Computed values

1. CuBi2ReO6 in C2/m: HISS cell volume 269.6 Å³, number of atoms in the cell 20
2. K2As in R-3m: r2SCAN+rVV10 unit-cell volume (hexagonal axes, Z = 6) 592.0 Å³
3. Ag3Pd in Pm-3m: EAM (force field) cell volume (4 atoms) 65.37 Å³
4. Ta2S5 in C2/m: PBE+D3(BJ) conventional cell volume (Z = 2) 281.8 Å³
5. B1 scandium monoselenide: PBE volume of the conventional unit cell 164.6 Å³, number of atoms in the cell 8
6. Rb2NaRuF6 in Fm-3m: PBEsol cell volume V (Z = 4) 613.1 Å³
7. Ca5Zn2Sb in I4/mcm: r2SCAN volume of the unit cell (Z = 4) 940.5 Å³
8. KLiTlTaSe4 in I222: PET-OMAD-S+D3(BJ) (machine-learned potential) volume of the conventional unit cell (16 atoms) 395.9 Å³
9. BaSr2CaTe4 in P2/m: WC conventional cell volume 290.0 Å³, number of atoms in the cell 8
10. PtAg2 in P-3m1: EAM (force field) unit cell volume 47.53 Å³, number of formula units Z 1
11. double perovskite lanthanum nickel manganese oxide in P21/c: r2SCAN+U unit cell volume (20 atoms) 233.6 Å³, volume per atom 11.68 Å³
12. PbFCl-type LaOI in P4/nmm: PET-OMAD-S (machine-learned potential) cell volume V 175.4 Å³, number of atoms in the cell 6
13. Zr2CoFeIn in Cmmm: PBEsol unit cell volume 334.6 Å³, number of atoms in the cell 20
14. IrRuZnGa in F-43m: PET-OMat-S (machine-learned potential) cell volume V 223.2 Å³, number of formula units Z 4
15. SrAcAlTiO6 in P42/mmc: r2SCAN conventional cell volume 233.8 Å³, number of atoms in the cell 20
16. Rh2PtTi4 in R-3m: PET-OMat-S (machine-learned potential) unit cell volume (hexagonal axes) 344.7 Å³, number of atoms in the cell 21
17. Sn3Si2C3 in Pm: PET-MAD-S 1.6 (machine-learned potential) unit-cell volume (8 atoms) 134.7 Å³, volume per atom 16.84 Å³
18. NiZnGa in Amm2: HSE12s unit cell volume (12 atoms) 179.2 Å³, volume per atom 14.93 Å³
19. CoPdNi3 in Cm: PBEsol volume of the conventional unit cell 113.4 Å³, number of formula units Z 2
20. LiPrPtSn in P63mc: r2SCAN cell volume V 174.0 Å³, number of formula units Z 2, volume per atom 21.75 Å³
21. Re2MoO9 in P4/mmm: MACE-MPA-0 (machine-learned potential) cell volume (Z = 1) 166.1 Å³, volume per atom 13.84 Å³
22. Pd2Co3Ni2 in R3m: EAM (force field) volume of the conventional unit cell (hexagonal axes) 259.4 Å³, number of atoms in the cell 21
23. Rb2MoBrCl6 in P1: r2SCAN+U+rVV10 unit cell volume (Z = 1) 311.9 Å³
24. KBaRuH6 in I-4m2: r2SCAN unit cell volume (Z = 2) 264.1 Å³
25. vanadium trichloride (VCl3) in R-3: PBE0 volume of the unit cell (hexagonal axes) 661.2 Å³, number of formula units Z 6, volume per atom 27.55 Å³
26. CdAl4SbAs3Se in Pm: r2SCAN cell volume V (Z = 2) 502.8 Å³
27. ferroelectric perovskite cadmium titanium oxide in Pna21: r2SCAN unit-cell volume 220.8 Å³, number of formula units Z 4
28. CoNiVSi3 in I212121: r2SCAN cell volume V (24 atoms) 311.3 Å³
29. TiZrC2 in R-3m: MACE-MPA-0 (machine-learned potential) unit cell volume (hexagonal axes) 282.9 Å³, number of formula units Z 6
30. CaSiGe in R3m: PBEsol unit cell volume (hexagonal axes) 204.8 Å³, number of formula units Z 3
31. GdNi2 in Fd-3m: PBE volume of the conventional unit cell (Z = 8) 374.6 Å³, volume per atom 15.61 Å³
32. Zn2VN3 in Cmc21: r2SCAN cell volume V 275.0 Å³, number of formula units Z 4, volume per atom 11.46 Å³